Simulation summary

formula; space group; method; remark; magnetic moment [μB per formula unit]
PdMn2Cr; P4/mmm; r²SCAN; -; 0.00
CoMoWTi; Imm2; SOGGA11; another spin order may be lower; 0.95
Ta2HfB2; P4/mbm; r²SCAN; -; 0.00
NbAcBa2O6; R-3; r²SCAN; -; 0.00
Cr2TaHfC4; P2/m; PBEsol; not the ground state; 2.90
HgTl4Te3; I4/mcm; r²SCAN; -; 0.00
ErCl3; P63/mcm; vdW-DF3-opt2; 4f moments left out; 0.00
Cu4MoTi; F-43m; PBEsol; -; 0.49
Ag4Na20Ge8PoSe27; P1; HSEsol; -; 0.00
Fe4Y2Sr6O15; C2; r²SCAN; -; 0.00
AlCoCe; C2/m; r²SCAN; -; 0.00
Pt9FeCr2; P4/mmm; HSE06; -; 13.30